First-principles data

HSE gives a chemically disordered alloy of GexCd1−xSe (x = 0.75) (Pnma, #62) (remark: The cell didn't keep the structure that is given, since its atoms moved up to 2.6 Å from their sites and it was strained by 11%, so its values are those of a distorted form) a calculated band gap with SOC of 1.40 eV.
r2SCAN+rVV10 predicts that the (10-17) surface of Bi2AsSe (R-3m) (remark: perhaps lowered by a distortion) has a surface energy per unit area of 0.32 J/m^2.
PBEsol+SOC gives the (10-10) surface of UCuGa (P63/mmc) (15.8 Å film) an average DOS within approximately ±0.2 eV of the Fermi level of 1.651 states/eV per atom, a highest spin magnetic moment among all atomic sites of 2.023 Bohr magnetons and a largest magnitude of the atomic orbital moment μ_L of 1.005 Bohr magnetons.
r²SCAN gives orthorhombic intermetallic La3IrIn (Cmmm, #65) a L* (CIELAB colour) of 77, an a* of -1, a yellowness (b*) of 4 and a CIELAB chroma C* of 4.
r2SCAN with HSE06's shift gives a-AlSiON (27.7 at.% Al, 14.3 at.% Si, 33.6 at.% O and 24.4 at.% N) (remark: a learned potential made the glass) a calculated optical band gap E_g from the Tauc plot of 4.780 eV and a refractive index at 633 nm of 1.818.
r2SCAN+U+rVV10 predicts that RbMnIBr2 (P21/m) has an effective mass of electrons of 1.50 m₀.
r2SCAN with HSE06 band edges gives Se vacancy in Zn4Se3S (R3m) (site 3a at 0 0 0.81) (remark: further charges may be stable) a 0–0 transition energy for electron capture starting from charge state +1 of 1.67 eV, an average phonon energy ⟨ħω⟩ for electron trapping at a defect of charge +1 of 12 meV and a classical energy barrier to non-radiative electron capture by the defect in charge state +1 of 0.03 eV.
r2SCAN+rVV10 shifted to the HSE06 gap gives triclinic C18H14CuN8 (P-1, #2) a refractive index for 589 nm light polarised at an angle of 48° to the a-axis of 1.62, a refractive index for 589 nm light polarised at an angle of 43° to the a-axis of 1.78 and a n(589 nm) at 43° from c of 1.87.
r²SCAN gives Ag2Pd3Se6 (C2/m) a N_4d(E_F) of Ag in states/(eV·Ag atom) of 0.059, a N_4d(E_F) of Pd in states/(eV·Pd atom) of 0.51 and a N_4p(E_F) of Se in states/(eV·Se atom) of 0.47.
r²SCAN predicts that Cu2SF (R-3m) has a mean atomic volume of 16.4 A^3/atom.
r²SCAN predicts that the (010) facet of monoclinic intermetallic Ir2Sn3 (C2/c, #15) (t_film = 6.0 Å) has a calculated band gap of 0.00 eV.
r2SCAN with HSE06 band edges predicts that interstitial H in Y(BH4)3 (Fm-3c) (remark: further charges may be stable) has a (+1/−1) CTL above the VBM of 4.57 eV and a (+1/−1) CTL below the CBM of 1.32 eV.
r²SCAN gives monoclinic intermetallic Ni6CuAl3 (P21/m, #11) an average Bader charge of Ni of -0.94 e, an average Bader charge of Cu of -0.16 e and an average Bader charge of Al of 1.93 e.
HSE gives a Cu interstitial (Cu_i) in cerussite (PbCO3) (Pnma, #62) a (+2/+1) CTL above the VBM of 1.59 eV, a (+2/+1) CTL below the CBM of 3.03 eV, a (+1/−1) CTL above the VBM of 4.12 eV and a (+1/−1) CTL below the CBM of 0.51 eV.
r2SCAN+U predicts that triclinic NiSi2O5 (P1, #1) has a density of 3.19 g/cc and a decomposition energy ΔE_d (compound minus competing phases) of 48 meV/atom.
r2SCAN+rVV10 gives MgInAlSe4 (I-4) (at 300 K) a median free path ℓ of the phonons that carry heat of 96 nm, a v_median of heat-carrying phonons of 2.0 km s⁻¹ and a κ-weighted median phonon relaxation time of 41 ps.
r²SCAN predicts that Y2Ru4IrB4 (Fmmm) has a worst-axis ρ_0λ of 21.7 ×10⁻¹⁶ Ω m².
r2SCAN+rVV10 predicts that monoclinic sodium silver uranium selenide Na2AgU2Se6 (C2/m, #12) has a V_zz at the Na nucleus of -0.182 ×10²¹ V/m², a (V_xx − V_yy)/V_zz at the Na site of 0.27, a magnitude of the Na quadrupole coupling constant of 0.458 MHz, a highest zero-field quadrupole resonance frequency of the Na nuclei of 0.232 MHz, a V_zz at the Ag nucleus of 2.60 ×10²¹ V/m² and a (V_xx − V_yy)/V_zz at the Ag site of 0.90.
r²SCAN predicts that D022 TaGa3 has a N_5d(E_F) of Ta in states/(eV·Ta atom) of 0.49, a N_4s(E_F) of Ga in states/(eV·Ga atom) of 0.009 and a N_4p(E_F) of Ga in states/(eV·Ga atom) of 0.035.
r²SCAN predicts that monoclinic rubidium iron oxide Rb8Fe2O7 (P21/c, #14) has a Curie–Weiss temperature of -376 K.
r²SCAN predicts that tetragonal cesium potassium terbium fluoride Cs2KTbF6 (I4/m, #87) (remark: 4f levels left out) has a convex hull distance ΔE_hull of 0.0 meV/atom and a density of 4.54 g/cc.
r2SCAN+U gives rhombohedral thallium silver iron fluoride Tl2AgFeF6 (R-3, #148) an n-type DOS effective mass of 46 m₀, an effective density of states for electrons at T = 300 K of 7.8e+21 cm⁻³, an energy of the next same-spin conduction band above the lowest conduction band of 0.00 eV, a hole effective mass of 1.9 m₀, a valence-band density-of-states effective mass of 3.3 m₀ and a 300 K effective density of valence-band states N_V of 1.5e+20 cm⁻³.
SevenNet-l3i5 (machine-learned potential) predicts that Ba4PdPt3Te4 (C2) has a ΔE_f of -1.18 eV/atom.
r2SCAN with spin–orbit coupling predicts that tetragonal praseodymium bismuth nitride Pr2BiN (P4/nmm, #129) (remark: The undoped crystal's own electrons and holes change the coefficient by 10 μV/K or more up to 10²⁰ per cm³ at 300 K, up to 10²¹ at 600 K and up to 10²¹ at 900 K, and the second set's often at heavier doping and lower temperature too. Those values, of which some even have their sign reversed, hang on the overlap, and on giving electrons and holes the same relaxation time. r2SCAN can close a real gap. In the DFT code and without spin-orbit coupling, HSE06 gives these bands no gap) has an undoped thermopower at 300 K with ∇T along a of -20 uV/K, an undoped thermopower at 600 K with ∇T along a of -45 uV/K, an undoped thermopower at 900 K with ∇T along a of -64 uV/K, an intrinsic S_cc(300 K) of 64 uV/K, an intrinsic S_cc(600 K) of 89 uV/K and an intrinsic S_cc(900 K) of 103 uV/K.